{"compound": "spinel cadmium selenochromite", "method": "revPBE", "spin moment per Cr atom [Bohr magnetons]": 2.91}